Calculated properties

## trigonal IrTe2Tl (space group P-3m1)
PBEsol results
volume of the unit cell (4 atoms): 107.1 Å³

## YRh2 (space group Fd-3m)
PET-MAD-S 1.6 (machine-learned potential) results
volume of the unit cell (24 atoms): 424.8 Å³

## tetragonal AuGa2Pt2 (space group P4/mbm)
r²SCAN+D3(BJ)-ATM results
volume of the unit cell (Z = 2): 155.8 Å³
volume per atom: 15.58 Å³

## tetragonal Nb7Ta (space group P4/mmm)
PBEsol results
volume of the unit cell: 140.3 Å³
number of formula units Z: 1

## tetragonal Al2Se4Te (space group I4/m)
PBEsol+D3(BJ) results
volume of the unit cell: 332.7 Å³
number of atoms in the cell: 14

## monoclinic F13O2V3 (space group P21/m)
r²SCAN+U+rVV10 results
volume of the unit cell (36 atoms): 484.6 Å³

## hexagonal AlSc5 (space group P-62m)
OFR2 results
volume of the unit cell (Z = 1): 135.0 Å³

## hexagonal AlCa2SiZn2 (space group P-6m2)
PET-OMAD-S (machine-learned potential) results
volume of the unit cell (Z = 1): 126.1 Å³
volume per atom: 21.01 Å³

## monoclinic O8Sr2Ti2Zr (space group C2)
r2SCAN results
volume of the unit cell (Z = 4): 655.2 Å³
volume per atom: 12.60 Å³

## rhombohedral Br6CuHfLi (space group R3)
r2SCAN results
volume of the unit cell (hexagonal axes, 27 atoms): 761.7 Å³

## tetragonal AlCaPt2Si (space group P4/nmm)
PBEsol results
volume of the unit cell (10 atoms): 176.6 Å³

## orthorhombic MoPdSi (space group Pnma)
MACE-MPA-0 (machine-learned potential) results
remark: doubtful: it relaxed to a cell whose proportions differ from the given one's by over 8%
volume of the unit cell: 166.6 Å³
number of formula units Z: 4
volume per atom: 13.88 Å³

## Mg2CoGa8 (space group P4/mmm)
r2SCAN results
volume of the unit cell (11 atoms): 182.7 Å³
volume per atom: 16.61 Å³

## orthorhombic C4TaZr3 (space group Cmmm)
r2SCAN results
volume of the unit cell: 200.0 Å³
number of atoms in the cell: 16

## Na2HgSnS2Te2 (space group Fmm2)
r2SCAN results
volume of the unit cell: 1037 Å³
number of formula units Z: 4
volume per atom: 32.40 Å³

## tetragonal O5TiW (space group I-4)
r²SCAN+U results
volume of the unit cell (Z = 10): 891.8 Å³
volume per atom: 12.74 Å³

## VRhPtPd (space group P4mm)
PET-OMat-S (machine-learned potential) results
volume of the unit cell (4 atoms): 58.07 Å³
volume per atom: 14.52 Å³

## trigonal MoSe3Te3W2 (space group P3m1)
SCAN+rVV10 results
volume of the unit cell (Z = 1): 207.1 Å³

## orthorhombic CdGeS4Zn (space group Imma)
PET-MAD-S 1.6+D3(BJ) (machine-learned potential) results
volume of the unit cell (Z = 4): 556.4 Å³

## orthorhombic Ni6TaV (space group Cmmm)
HISS results
volume of the unit cell: 179.3 Å³
number of atoms in the cell: 16

## orthorhombic Ru5V6W (space group Cmmm)
r2SCAN results
volume of the unit cell (24 atoms): 325.7 Å³

## TaNbAsP (space group Cm)
PBEsol results
volume of the unit cell: 391.3 Å³
number of atoms in the cell: 24
volume per atom: 16.31 Å³

## tetragonal BC3Sc3 (space group P4/mmm)
PBEsol results
volume of the unit cell: 83.73 Å³
number of atoms in the cell: 7
volume per atom: 11.96 Å³

## Ti3VO8 (space group C222)
r²SCAN+U results
volume of the unit cell: 275.0 Å³
number of atoms in the cell: 24
volume per atom: 11.46 Å³